Simulation summary

## Ba2La2O5 in C2/m, no. 12, fixed Ba2Y2O5 cell
PBEsol results
lowest optical phonon at the zone centre (negative if imaginary): 84.62 cm⁻¹

## Pr2(HPO3)3·H2O in P21/c, no. 14, V_O, Wyckoff position 4e at (0.34, 0.12, 0.8)
DD-RSH-CAM results
remark: 4f levels left out
transition level above valence band (+2/0): 4.56 eV
transition level below conduction band (+2/0): 5.25 eV